Calculated properties

Sc2FeRh in P4/mmm, #123 by r2SCAN meta-GGA → d(log moment)/d(log volume) 1.06, bulk modulus 100 GPa
Sr6InRu2O12 in C2/m, #12 by r2SCAN meta-GGA → d(log moment)/d(log volume) 0.08, bulk modulus 123 GPa
MnTi4Te8 in C2/m by r²SCAN+rVV10 → d(log moment)/d(log volume) 1.51, bulk modulus 38.5 GPa
Zr5Al2Sn in I4/mcm, #140 by r2SCAN meta-GGA → d(log moment)/d(log volume) 5.97, bulk modulus 103 GPa
V2(SO4)3 in C2/c, #15 by r²SCAN+U → d(log moment)/d(log volume) 0.21, bulk modulus 72.5 GPa
CoPd2Pt in P4mm, #99 by r2SCAN meta-GGA → d(log moment)/d(log volume) -0.13, bulk modulus 195 GPa
Cu3SiO4 in I-42m, #121 by r2SCAN meta-GGA → d(log moment)/d(log volume) 0.03, bulk modulus 146 GPa
MgHf4Co5 in P4/mmm, #123 by r2SCAN meta-GGA → d(log moment)/d(log volume) 1.47, bulk modulus 130 GPa